Computed values

When Li4FeVTe2O12 (P1) is calculated with r2SCAN+U, the volume of the unit cell (20 atoms) is 196.6 Å³ and the volume per atom is 9.830 Å³.
We ran PET-OMat-S (machine-learned potential) on Li2FeTe2 (P-4m2) (remark: not the ground state) and found that its volume of the unit cell is 129.3 Å³, its number of formula units Z is 1 and its volume per atom is 25.86 Å³.
We ran LDA on MgBe2P2 (magnesium beryllium phosphide) (P-3m1) and found that its volume of the unit cell is 68.83 Å³, its number of formula units Z is 1 and its volume per atom is 13.77 Å³.
We ran PBEsol on Pd2Au2In3Sn intermetallic (Amm2) and found that its volume of the unit cell is 623.8 Å³ and its number of atoms in the cell is 32.
We ran PBEsol on Al5InN6 (aluminum indium nitride) (P31m) and found that its volume of the unit cell (12 atoms) is 134.1 Å³.
We ran vdW-DF3-opt2 on rock-salt ThC and found that its volume of the unit cell (8 atoms) is 151.1 Å³ and its volume per atom is 18.89 Å³.
We ran LDA on ZrMoSe3Te (P3m1) and found that its volume of the unit cell (Z = 1) is 132.0 Å³.
We ran SCAN on RuNi2Sn intermetallic (Fm-3m) and found that its volume of the unit cell (16 atoms) is 212.0 Å³ and its volume per atom is 13.25 Å³.